Calculated properties

formula  symmetry  functional  unit cell volume [Å³]  number of formula units Z
NbO2  I4_1/amd, No. 141  PBE  144.2  4